[hybrid DFT (HSE06)] intermetallic Ti₂Ni in I4/mcm, tetragonal: minimum optical phonon frequency ω_min at the Γ point (imaginary modes negative) = 116.2 cm⁻¹